Calculated properties

Q: What does r2SCAN meta-GGA give for Ti2NbTa3N6 (R3) (on the lattice of Ti2NbMo3N6)?
A: The density of electronic states g(E) within roughly 0.4 eV on either side of the Fermi level is 0.358 states/eV per atom.

Q: What does r2SCAN meta-GGA give for a bismuth-for-tellurium substitution (site 3 of 3) in Zr2HfSe3Te3 (#156) (on 1 of 12 sublattice sites)?
A: The density of electronic states g(E) within roughly 0.4 eV on either side of the Fermi level is 0.244 states/eV per atom.

Q: What does vdW-DF3-opt1 give for an arsenic-for-germanium substitution (site 2 of 3) in Ta3Ti3Ge4 (#5) (on 1 of 12 sublattice sites)?
A: The density of electronic states g(E) within roughly 0.4 eV on either side of the Fermi level is 0.402 states/eV per atom.

Q: What does GFN1-xTB (tight binding) give for Pt4NbS6Se4 (#156) (+1.6% strain applied along the [11-20] axis)?
A: The density of electronic states g(E) within roughly 0.4 eV on either side of the Fermi level is 0.460 states/eV per atom.

Q: What does rev-vdW-DF2 give for a cobalt-for-ruthenium substitution in Ga3Ru2Mg3 (#189) (on 1 of 6 sublattice sites)?
A: The density of electronic states g(E) within roughly 0.4 eV on either side of the Fermi level is 0.510 states/eV per atom.

Task: estimate the HSE06 hybrid DFT result for beta-molybdenum diboride.
Answer: density of electronic states g(E) within roughly 0.4 eV on either side of the Fermi level 0.240 states/eV per atom

Q: What does HSE06 hybrid DFT give for MnTiTe4 (#164)?
A: The density of electronic states g(E) within roughly 0.4 eV on either side of the Fermi level is 0.350 states/eV per atom, the spin polarization around the Fermi energy is 56.94 % and the largest single-site spin moment (m_max) is 3.983 Bohr magnetons.

Q: What does r2SCAN meta-GGA give for Zr substituting for Co in L12 TaCo3 (Pm-3m) (1 in 24)?
A: The density of electronic states g(E) within roughly 0.4 eV on either side of the Fermi level is 0.818 states/eV per atom.

Task: estimate the r2SCAN meta-GGA result for Al2Fe2La2C (#12).
Answer: density of electronic states g(E) within roughly 0.4 eV on either side of the Fermi level 0.703 states/eV per atom

Q: What does N12 give for PdRu (P-3m1) (2 + 2 superlattice)?
A: The density of electronic states g(E) within roughly 0.4 eV on either side of the Fermi level is 1.163 states/eV per atom.

Q: What does DFT (PBEsol) give for a neutral gold vacancy in AuBa2Sb (#123) (supercell of 32 atoms)?
A: The density of electronic states g(E) within roughly 0.4 eV on either side of the Fermi level is 0.398 states/eV per atom.

Task: estimate the DFT (PBEsol) result for NbTaC2 (P3m1).
Answer: density of electronic states g(E) within roughly 0.4 eV on either side of the Fermi level 0.423 states/eV per atom

Task: estimate the DFT (PBEsol) result for Ru2VO6 (P-421m).
Answer: density of electronic states g(E) within roughly 0.4 eV on either side of the Fermi level 0.500 states/eV per atom, arithmetic mean of the Voigt and Reuss shear moduli 104.6 GPa, E_VRH 278.9 GPa and Poisson's ratio (Voigt–Reuss–Hill average) 0.333

Q: What does rVV10 give for TiPbS2Se2 (#156) (lattice parameters set to SnTiS2Se2 values)?
A: The density of electronic states g(E) within roughly 0.4 eV on either side of the Fermi level is 0.506 states/eV per atom.

Task: estimate the DFT (PBEsol) result for Ti substituting for Co in Mn2CoGa (F-43m) (1 in 8) (remark: doubtful).
Answer: density of electronic states g(E) within roughly 0.4 eV on either side of the Fermi level 0.684 states/eV per atom, spin polarization around the Fermi energy 34.45 %, total spin moment per cell 12.4 Bohr magnetons and largest single-site spin moment (m_max) 2.593 Bohr magnetons

Q: What does vdW-DF3-opt2 give for Au substituting for Rh (13-fold site) in YSc2Rh3 (P4/mmm) (1 in 12)?
A: The density of electronic states g(E) within roughly 0.4 eV on either side of the Fermi level is 0.513 states/eV per atom.

Q: What does DFT-LDA give for Sc4AsSbPBi (P2/m)?
A: The density of electronic states g(E) within roughly 0.4 eV on either side of the Fermi level is 0.189 states/eV per atom.

Q: What does DFT-LDA give for FeCu3Se4 (#215)?
A: The density of electronic states g(E) within roughly 0.4 eV on either side of the Fermi level is 0.473 states/eV per atom, the spin polarization around the Fermi energy is 45.99 %, the largest single-site spin moment (m_max) is 2.499 Bohr magnetons, the magnetocrystalline anisotropy energy (MAE, easy axis positive) is 0.000 meV atom⁻¹, the MCA energy density (+ easy axis, − easy plane) is 0.000 MJ/m³ and the orbital part of the moment on the most strongly magnetic element is 0.065 Bohr magnetons.

Q: What does WC give for Ru3Ir3Nb2 (#187) (1/1 SL)?
A: The density of electronic states g(E) within roughly 0.4 eV on either side of the Fermi level is 1.012 states/eV per atom.

Task: estimate the HSE06 hybrid DFT result for Ag2PtPd (#22).
Answer: density of electronic states g(E) within roughly 0.4 eV on either side of the Fermi level 0.368 states/eV per atom, ω_max(Γ) of the simulation cell 194.2 cm^-1 and energy of mixing ΔE_mix (reference states: PdAg and PtAg, both in space group I41/amd) 6.721 meV atom⁻¹

Task: estimate the r2SCAN meta-GGA result for Mo5Ta3 (#229).
Answer: density of electronic states g(E) within roughly 0.4 eV on either side of the Fermi level 0.563 states/eV per atom

Q: What does r2SCAN meta-GGA give for Zn3Au2CuPd6 (#65) (at 5 GPa)?
A: The density of electronic states g(E) within roughly 0.4 eV on either side of the Fermi level is 0.250 states/eV per atom.

Q: What does r²SCAN+rVV10 give for Ti4CoZn3 (P4/mmm) (remark: doubtful: a missing or small moment may come from starting with too little spin, or none)?
A: The density of electronic states g(E) within roughly 0.4 eV on either side of the Fermi level is 0.824 states/eV per atom.

Task: estimate the DFT (PBEsol) result for CoTaSi (#111).
Answer: density of electronic states g(E) within roughly 0.4 eV on either side of the Fermi level 0.434 states/eV per atom and relative energy E_rel (reference: F-43m ordering) 342.9 meV atom⁻¹

Q: What does HSE06 hybrid DFT give for Pd7Ge3Si (#187)?
A: The density of electronic states g(E) within roughly 0.4 eV on either side of the Fermi level is 0.284 states/eV per atom.

Q: What does DFT (PBEsol) give for S substituting for O (2-fold site) in CdPtRh2O6 (Cmmm) (1 in 24)?
A: The density of electronic states g(E) within roughly 0.4 eV on either side of the Fermi level is 0.594 states/eV per atom.

Q: What does MS-PBEl give for Ta substituting for Hf in HfNiAuAl (P-3m1) (1 in 8)?
A: The density of electronic states g(E) within roughly 0.4 eV on either side of the Fermi level is 0.445 states/eV per atom.

Q: What does HSE06 hybrid DFT give for hexagonal tantalum diboride?
A: The density of electronic states g(E) within roughly 0.4 eV on either side of the Fermi level is 0.291 states/eV per atom.

Q: What does HSE06 hybrid DFT give for RuZrSi (#62) (+2.4% strain along [001], no Poisson relaxation)?
A: The density of electronic states g(E) within roughly 0.4 eV on either side of the Fermi level is 0.238 states/eV per atom.

Q: What does DFT (PBEsol) give for Pd4Ru2Sc3Zr3 (#139)?
A: The density of electronic states g(E) within roughly 0.4 eV on either side of the Fermi level is 0.682 states/eV per atom, the arithmetic mean of the Voigt and Reuss shear moduli is 51.57 GPa, the E_VRH is 138.9 GPa, the C11 is 216.9 GPa, the C12 is 113.4 GPa and the C13 is 124.8 GPa.

Task: estimate the BEEF-vdW result for a neutral gallium vacancy (5-fold site) in Ga3ZnCa (#119) (supercell of 25 atoms).
Answer: density of electronic states g(E) within roughly 0.4 eV on either side of the Fermi level 0.321 states/eV per atom

Q: What does HSE06 hybrid DFT give for Nb3W (Pm-3n)?
A: The density of electronic states g(E) within roughly 0.4 eV on either side of the Fermi level is 0.952 states/eV per atom.